Computed values

crystal  space group  theory  result
C19H17BrO2  P-1  r2SCAN+rVV10  nearest neighbours (C–H) 1.08 Å; nearest neighbours (C–O) 1.21 Å; nearest neighbours (C–C) 1.33 Å; nearest neighbours (C–Br) 1.89 Å
Ba2Zn(BO3)2  R-3m  DFT (r2SCAN)  nearest neighbours (B–O) 1.39 Å; nearest neighbours (Zn–O) 2.14 Å; nearest neighbours (Ba–O) 2.74 Å
CsMnAmSe3  Cmcm  r2SCAN+rVV10  nearest neighbours (Mn–Se) 2.48 Å; nearest neighbours (Am–Se) 2.93 Å; nearest neighbours (Cs–Se) 3.61 Å
C18H16N4O  C2/c  r2SCAN+rVV10  nearest neighbours (H–O) 0.98 Å; nearest neighbours (C–H) 1.08 Å; nearest neighbours (C–N) 1.32 Å; nearest neighbours (C–C) 1.37 Å
NbWMo  C2/m  DFT (r2SCAN)  nearest neighbours (W–Mo) 2.74 Å; nearest neighbours (Nb–W) 2.77 Å
Mg2MnAsO6  P1  r2SCAN+U  nearest neighbours (As–O) 1.77 Å; nearest neighbours (Mn–O) 1.89 Å; nearest neighbours (Mg–O) 1.99 Å
TmNi4In  F-43m  DFT (r2SCAN)  nearest neighbours (Ni–Ni) 2.43 Å; nearest neighbours (Ni–In) 2.87 Å; nearest neighbours (Tm–Ni) 2.88 Å
AgSb5  Cmmm  r2SCAN+rVV10  nearest neighbours (Ag–Sb) 2.99 Å; nearest neighbours (Sb–Sb) 2.99 Å
ScTi3Sn2C2  P3m1  DFT (r2SCAN)  nearest neighbours (Ti–C) 2.14 Å; nearest neighbours (Sc–C) 2.26 Å; nearest neighbours (Ti–Sn) 2.97 Å
Li4Pr3Ge4  Immm  DFT (r2SCAN)  nearest neighbours (Ge–Ge) 2.52 Å; nearest neighbours (Li–Li) 2.61 Å; nearest neighbours (Li–Ge) 2.66 Å; nearest neighbours (Pr–Ge) 3.12 Å; nearest neighbours (Li–Pr) 3.14 Å
Tl3ThF7  Cmcm  DFT (r2SCAN)  nearest neighbours (Th–F) 2.27 Å; nearest neighbours (Tl–F) 2.42 Å; nearest neighbours (F–F) 2.45 Å
Pu3TeBr7  P3m1  r2SCAN+rVV10  nearest neighbours (Pu–Br) 2.88 Å; nearest neighbours (Pu–Te) 3.04 Å
La2FePt3As4  P-4m2  DFT (r2SCAN)  nearest neighbours (Pt–As) 2.51 Å; nearest neighbours (Fe–As) 2.55 Å; nearest neighbours (La–As) 3.32 Å
NiMn(OH)2Cl2  P3m1  r2SCAN+U+rVV10  nearest neighbours (O–H) 0.97 Å; nearest neighbours (Ni–O) 2.11 Å; nearest neighbours (Mn–O) 2.14 Å; nearest neighbours (Ni–Cl) 2.44 Å; nearest neighbours (Mn–Cl) 2.57 Å
Mo6GaSi  Pm-3  DFT (r2SCAN)  nearest neighbours (Mo–Mo) 2.44 Å; nearest neighbours (Mo–Si) 2.74 Å; nearest neighbours (Mo–Ga) 2.75 Å
Cu2GeTe3  Imm2  r2SCAN+rVV10  nearest neighbours (Cu–Te) 2.54 Å; nearest neighbours (Ge–Te) 2.60 Å
KH2PO4  P21/c  DFT (r2SCAN)  nearest neighbours (H–O) 1.03 Å; nearest neighbours (P–O) 1.51 Å; nearest neighbours (K–O) 2.70 Å
Cu10MgO2(PO4)6  P-1  r2SCAN+U  nearest neighbours (P–O) 1.50 Å; nearest neighbours (Cu–O) 1.85 Å; nearest neighbours (Mg–O) 2.00 Å
NiPtSi  P4/nmm  DFT (r2SCAN)  nearest neighbours (Ni–Si) 2.30 Å; nearest neighbours (Pt–Si) 2.36 Å
IrZn3  Pmmn  DFT (r2SCAN)  nearest neighbours (Zn–Zn) 2.58 Å; nearest neighbours (Ir–Zn) 2.61 Å
Rb2NaCrI6  C2/m  r2SCAN+U+rVV10  nearest neighbours (Cr–I) 2.77 Å; nearest neighbours (Na–I) 3.10 Å; nearest neighbours (Rb–I) 3.67 Å
Sc5NiPd4  P4/mmm  DFT (r2SCAN)  nearest neighbours (Sc–Ni) 2.76 Å; nearest neighbours (Sc–Pd) 2.84 Å
Ca3Mn3N5  P-1  DFT (r2SCAN)  nearest neighbours (Mn–N) 1.78 Å; nearest neighbours (Ca–N) 2.36 Å
Cs3AgMg2Br9  P-3m1  r2SCAN+rVV10  nearest neighbours (Mg–Br) 2.66 Å; nearest neighbours (Ag–Br) 2.73 Å; nearest neighbours (Cs–Br) 3.77 Å